SrWN3 (P1), at 600 K
functional: r²SCAN
median speed of heat-carrying phonons along the highest-κ direction: 2.0 km/s
τ_median of heat carriers along the axis of largest κ: 4.0 ps

AgCrTeF2 (P4/mmm), T = 300 K
functional: r²SCAN
κ-weighted median phonon group velocity for transport along the least conductive direction: 1.5 km/s
median lifetime of heat-carrying phonons along the direction of lowest thermal conductivity: 17 ps